r2SCAN gives CuScOS (P222<sub>1</sub>, no. 17) an EFG V<sub>zz</sub> (S) of -3.39 ×10²¹ V/m², a quadrupole asymmetry parameter for sulfur of 0.44, an absolute value of the nuclear quadrupole coupling constant of sulfur of 5.69 MHz and a position of the highest-frequency peak in the sulfur NQR spectrum of 2.94 MHz.

r2SCAN+rVV10 predicts that CuPd(110) on BeO(11−20) (wurtzite structure) (remark: this method failed a lab check: a work of adhesion's change between two substrates) has an interfacial cleavage energy of 0.89 J m-2, an interfacial work of adhesion (bounded above by 2γ of the metal) of 0.89 J m-2 and a wetting angle θ of 123 deg.

r2SCAN+U gives Ba<sub>2</sub>FeOsO<sub>6</sub> (R-3m, no. 166) a formation energy relative to the convex hull of 7 meV atom⁻¹, a density ρ of 7.49 g/cm³ and a formation enthalpy with spin-orbit coupling of -2.272 eV/atom.

r2SCAN with HSE06 band edges predicts that a Zr<sub>La</sub> center in La<sub>4</sub>Si<sub>2</sub>O<sub>7</sub>S<sub>3</sub> (I4<sub>1</sub>/amd, no. 141) (Wyckoff position 16h (0, 0.01, 0.34), at the chemical potential limit most favourable to the defect) (remark: further charges may be stable) has a formation energy for E<sub>F</sub> in the middle of the band gap of 1.24 eV.

r2SCAN+rVV10 gives Cs<sub>2</sub>ThPuS<sub>4</sub> (P2/m, no. 10) a 5f orbital population per Pu atom (occupied states) of 5.5, an E<sub>F</sub>-referenced center of mass of the occupied Pu 5f partial DOS of -0.74 eV, a 3p orbital population per S atom (occupied states) of 4.7 and an E<sub>F</sub>-referenced center of mass of the occupied S 3p partial DOS of -4.04 eV.

HSE06 gives Ba<sub>2</sub>AmOsO<sub>6</sub> (Fm-3m, no. 225) a computed energy gap of 1.06 eV.

r2SCAN gives In<sub>3</sub>BP<sub>4</sub> (R3m, no. 160) a density ρ of 4.460 g/cm³, a mean nearest-neighbour distance of 2.340 Å, an a of 3.963 Å, a c-axis length of 39.34 Å and a mean distance between the indium site and the 4 closest atoms of 2.504 Å.

r2SCAN gives Ti4CrN5 (R-3m) a net magnetic moment μ of 0.24 μB per atom.

HSE06 gives K<sub>2</sub>Sn(OH)<sub>6</sub> (R-3, no. 148) a computed energy gap of 5.73 eV.

phonons alone in r2SCAN, at 300 K predicts that Zr2AlC MAX phase (P63/mmc) has an electronic mean free path ℓ at T = 300 K from r²SCAN, with any spin–orbit coupling correction included of 8.5 nm and a phonon-limited electrical resistivity at 300 K (r2SCAN, including any spin-orbit correction) of 23.47 μΩ-cm.

r2SCAN+rVV10 predicts that the (10-2) surface of NbS3-I (P-1) (ending in S over half a plane of S, S, S, half a plane of Nb, S, S, S, half a plane of S and S) has a surface formation energy of 0.44 J m-2.

r2SCAN predicts that TiHf2 (Cmmm) has a lowest q = 0 optical phonon frequency ν<sub>opt</sub> (minus sign if imaginary) of -72.36 cm^-1.

r2SCAN+rVV10 shifted to the HSE06 gap gives Ba8SrSb6 (R-3) an index of refraction at 589 nm for light polarized perpendicular to the c-axis of 3.27 and a refractive index along the c axis at 589 nm of 3.24.

learned potential, on a structure that it relaxed and DFT didn't gives the (001) surface of MnPd5S (P4/mmm) a CO adsorption energy from a machine learning potential (structure relaxed with that potential, not DFT) of -1.09 eV.

r2SCAN+rVV10 predicts that C<sub>9</sub>H<sub>8</sub>N<sub>2</sub>O<sub>2</sub>S (P2<sub>1</sub>, no. 4) has a formation energy of -0.11 eV/atom.

HSE06 predicts that Tl3LaS3 (P21/m) has a computed minimum vertical gap between the valence and conduction bands of 2.00 eV.

r2SCAN predicts that double perovskite Sr<sub>2</sub>HoRuO<sub>6</sub> has an average on-site force constant of Sr of 98 N/m, an average on-site force constant of Ho of 269 N/m, an average on-site force constant of Ru of 563 N/m and an average on-site force constant of O of 177 N/m.

r2SCAN predicts that Co2NiPtN (P4/mmm, tetragonal) has a formation energy of -0.02 eV/atom.

GW (G0W0 from PBE) predicts that Pb<sub>3</sub>MgS<sub>4</sub> (Amm2, no. 38) has a computed direct gap E<sub>g</sub>,dir of 1.425 eV.

r2SCAN+rVV10 gives Rb<sub>3</sub>Y<sub>3</sub>NpTe<sub>8</sub> (R-3m, no. 166) an atomisation energy per atom of 4.22 eV/atom, a density ρ of 5.08 g/cm³ and a formation enthalpy with spin-orbit coupling of -1.525 eV/atom.

r2SCAN gives ordered Ga<sub>0.25</sub>Al<sub>0.75</sub>As (Amm2, no. 38) a lowest q = 0 optical phonon frequency ν<sub>opt</sub> (minus sign if imaginary) of 69.90 cm^-1, an average lattice thermal conductivity at 300 K of 46.97 W/m-K and an isotropic average of the lattice thermal conductivity tensor at 300 K in the absence of isotopic disorder of 47.61 W/m-K.

r2SCAN gives CsCl-type PdAl a mean atomic volume of 14.2 Å3/atom.

r2SCAN gives ScMgSi (I4/mmm, no. 139) an interband imaginary permittivity ε″ at 0.5 eV of 26, an interband imaginary permittivity ε″ at 0.75 eV of 27, an interband imaginary permittivity ε″ at 1 eV of 25, an interband imaginary permittivity ε″ at 1.25 eV of 22, an interband imaginary permittivity ε″ at 1.5 eV of 19 and an interband imaginary permittivity ε″ at 2 eV of 19.

r2SCAN predicts that Fr<sub>2</sub>NaHgF<sub>6</sub> (Fm-3m, no. 225) has a mean Bader charge on francium atoms of 0.94 e, a mean Bader charge on sodium atoms of 0.91 e, a mean Bader charge on mercury atoms of 1.52 e and a mean Bader charge on fluorine atoms of -0.72 e.

HSE06 gives a V<sub>Se</sub> center in SbAsSe<sub>3</sub> (Pnma, no. 62) (on the 4c site with fractional coordinates (0.5, 0.25, 0.12)) a charge-state transition level (−2/+2) referenced to the VBM of 0.78 eV and a charge-state transition level (−2/+2) under the CBM of 0.15 eV.

r2SCAN predicts that τ-MnAl (P4/mmm, no. 123) has an interband imaginary permittivity ε″ at 0.5 eV of 43, an interband imaginary permittivity ε″ at 0.75 eV of 43, an interband imaginary permittivity ε″ at 1 eV of 33, an interband imaginary permittivity ε″ at 1.25 eV of 30, an interband imaginary permittivity ε″ at 1.5 eV of 23 and an interband imaginary permittivity ε″ at 2 eV of 18.

HSE06 gives hexagonal Y2O2S (P-3m1) a mean atomic volume of 16.3 Å3/atom.

PET-MAD-S 1.6 (machine-learned potential) gives KBaP (F-43m) an isotropic shear modulus μ (Hill approximation) of 12.28 GPa, a modulus of elasticity (Hill average) of 31.86 GPa, a c<sub>11</sub> of 51.00 GPa, a c<sub>12</sub> of 13.81 GPa, a c<sub>44</sub> of 9.24 GPa and a Poisson's ratio from the Hill-averaged bulk and shear moduli of 0.297.

PBEsol+DMFT predicts that Ru<sub>2</sub>CoNi<sub>2</sub>Al<sub>3</sub> (R3m, no. 160) has a computed energy gap of 0.00 eV.

r2SCAN gives NaC<sub>2</sub>O<sub>2</sub> (P2<sub>1</sub>/c, no. 14) a mean Bader charge on sodium atoms of 0.90 e, a mean Bader charge on carbon atoms of 0.86 e and a mean Bader charge on oxygen atoms of -1.31 e.

r2SCAN+rVV10 gives NbVTe<sub>4</sub> (P2/m, no. 10) an orbital-resolved DOS at E<sub>F</sub> for Nb 4d (eV⁻¹ per Nb atom) of 0.42, an orbital-resolved DOS at E<sub>F</sub> for V 3d (eV⁻¹ per V atom) of 0.67, an orbital-resolved DOS at E<sub>F</sub> for Te 5s (eV⁻¹ per Te atom) of 0.005 and an orbital-resolved DOS at E<sub>F</sub> for Te 5p (eV⁻¹ per Te atom) of 0.15.

r2SCAN+rVV10 gives C<sub>11</sub>H<sub>9</sub>BrCl<sub>2</sub>O<sub>2</sub> (P-1, no. 2) an energy offset between the first and second valence bands of 0.01 eV.